Calculated properties

TiN (Pm3̄m) by PBEsol+DMFT → linear specific heat coefficient γ 4.370 mJ/(mol K²) [lab value: TiN (Fm-3m): Sommerfeld coefficient 2.5 mJ/(mol K²) (low-temperature specific heat)]
Ba₃Zn₄Ge₂ (C2/m) by r2SCAN → E_above_hull 42 meV/atom, cohesive energy Ec 2.64 eV/atom, electronic density of states at the Fermi level N(EF) 0.44 per eV per atom, γ_bare 9.36 mJ/(mol K²), theoretical density 5.41 g/cm^3
Mg₁₃Fe (C2/m) by r2SCAN → E_above_hull 72 meV/atom, cohesive energy Ec 1.85 eV/atom, electronic density of states at the Fermi level N(EF) 0.40 per eV per atom, γ_bare 13.2 mJ/(mol K²), theoretical density 2.03 g/cm^3
SrTl₃ (Pm3̄m) by r2SCAN → E_above_hull 30 meV/atom, cohesive energy Ec 2.32 eV/atom, electronic density of states at the Fermi level N(EF) 0.55 per eV per atom, γ_bare 5.20 mJ/(mol K²), theoretical density 9.61 g/cm^3, ΔEf with SOC -0.357 eV/atom